crystal & symmetry & theory & magnetic moment [μB per formula unit] \\
\hline
triclinic Fe$_3$NS$_2$ & P1 & DFT (r2SCAN) & 0.00 \\